Computed values

| Compound | Symmetry | Theory | Remark | Result |
|---|---|---|---|---|
| trigonal Ge2ScGaS5 | P3m1 | rev-vdW-DF2 | - | cell volume 179.2 Å³; number of formula units Z 1 |
| monoclinic RbLiI2O6 | Pm | PBEsol | - | unit-cell volume 185.0 Å³; number of atoms in the cell 10 |
| tetragonal MgBe7Sn8Sb16 | I-4 | HSEsol | - | unit-cell volume (Z = 2) 1788 Å³ |
| rhombohedral Hf2WAl3 | R-3m | PET-OMAD-S (machine-learned potential) | - | cell volume (hexagonal axes, Z = 3) 308.5 Å³ |
| cubic Mn4Fe3RuNi4Ga4 | P-43m | HSE06 | doubtful | cell volume (16 atoms) 209.7 Å³; volume per atom 13.11 Å³ |
| orthorhombic Rb2NaCrS4 | Fddd | r2SCAN | - | cell volume 1951 Å³; number of formula units Z 8 |
| LiRuO3 | P21/m | PBEsol | - | volume of the conventional unit cell 115.5 Å³; number of atoms in the cell 10 |
| tetragonal Mg2CdZnSe4 | P-4m2 | MACE-MPA-0 (machine-learned potential) | - | volume of the conventional unit cell 216.0 Å³; number of formula units Z 1 |
| monoclinic barium bismuthate | C2/m | PET-OMat-S (machine-learned potential) | - | volume of the unit cell 344.9 Å³; number of atoms in the cell 20 |
| Cd2Sn2AsSb3 | C2 | HSE06 | - | volume of the unit cell 527.9 Å³; number of atoms in the cell 16; volume per atom 33.00 Å³ |
| orthorhombic Y3NiSn3 | Imm2 | r2SCAN+rVV10 | - | unit-cell volume (14 atoms) 351.7 Å³ |
| monoclinic ZnSiO3 (zinc metasilicate) | C2/m | rigid-ion Morse (force field) | doubtful: it relaxed to a cell whose proportions differ from the given one's by over 8% | unit cell volume 215.6 Å³; number of atoms in the cell 20 |
| α-bismuth triborate | C2 | r2SCAN+D4 | - | conventional cell volume (20 atoms) 219.8 Å³ |
| trigonal Cs2SiF6 (cesium hexafluorosilicate) | P-3m1 | HSE06 | - | volume of the conventional unit cell (Z = 1) 166.2 Å³ |
| monoclinic ordered WSe1.5Te0.5 | Cm | rVV10 | - | unit cell volume 545.8 Å³; number of atoms in the cell 24 |
| SnSiO4 | Cmmm | r2SCAN+D3(BJ) | - | unit-cell volume 117.7 Å³; number of formula units Z 2 |
| Sc2Te3 | R-3m | SevenNet-l3i5+D3(BJ) (machine-learned potential) | - | unit-cell volume (hexagonal axes) 422.2 Å³; number of formula units Z 3 |
| Ca2CoPt3 | R-3m | r2SCAN | not the ground state | conventional cell volume (hexagonal axes) 323.8 Å³; number of atoms in the cell 18 |
| K2PtCl6-type rubidium hexachlorotitanate | - | r2SCAN+rVV10 | - | unit cell volume 955.1 Å³; number of formula units Z 4 |
| trigonal CV2 | P-3m1 | r2SCAN | - | conventional cell volume 32.27 Å³; number of formula units Z 1 |
| IrPd3Si4 | Pm | SevenNet-l3i5 (machine-learned potential) | - | volume of the unit cell (8 atoms) 120.4 Å³ |
| BaAu2ZnIn | F222 | r2SCAN+SOC | - | unit cell volume 489.3 Å³; number of formula units Z 4 |
| orthorhombic Ti2Ni5Pd | C222 | PET-OMat-S (machine-learned potential) | - | conventional cell volume 197.8 Å³; number of atoms in the cell 16; volume per atom 12.36 Å³ |
| cubic Li2HgSn | F-43m | AM05 | - | unit cell volume (Z = 4) 305.1 Å³ |
| orthorhombic BaO2 (barium peroxide) | Immm | MACE-MPA-0 (machine-learned potential) | - | volume of the conventional unit cell 112.5 Å³; number of atoms in the cell 6 |
| hexagonal Hf2SiC | P6_3/mmc | BEEF-vdW | - | cell volume 124.3 Å³; number of atoms in the cell 8 |
| tetragonal Hf6ZrTiO2 | P4/mmm | r2SCAN+D3(BJ) | - | unit cell volume 176.2 Å³; number of formula units Z 1; volume per atom 17.62 Å³ |
| monoclinic LaSe2 (lanthanum diselenide) | P2_1/c | PBEsol | - | volume of the unit cell 300.5 Å³; number of atoms in the cell 12; volume per atom 25.04 Å³ |
| rhombohedral Cd2InAl3O8 | R-3m | r2SCAN | - | unit cell volume (hexagonal axes) 471.6 Å³; number of formula units Z 3; volume per atom 11.23 Å³ |
| AuNiPdSn | P3m1 | PBEsol | - | cell volume (Z = 1) 70.76 Å³ |
| cubic La3HfPd12 | Im-3m | r2SCAN | - | unit-cell volume (Z = 2) 569.9 Å³; volume per atom 17.81 Å³ |
| orthorhombic VW2Si6 | Fmmm | PBE | - | unit cell volume 485.3 Å³; number of atoms in the cell 36; volume per atom 13.48 Å³ |